Computed values

Compound; Functional; Relaxation strength for thermoelastic damping at 300 K from HSE06 [parts per thousand]
spinel ZnSc2O4; derived from first-order quasi-harmonic phonons in HSE06 (with r2SCAN's k-mesh correction); 8.50